First-principles data

r²SCAN run on Y3Pd2Si4 [C2/m] finished: energy above hull = 20 meV/atom, cohesive energy = 5.33 eV/atom, states at Fermi level = 0.38 per eV per atom, unenhanced Sommerfeld coefficient = 8.10 mJ/(mol K²), density = 5.55 g/cm³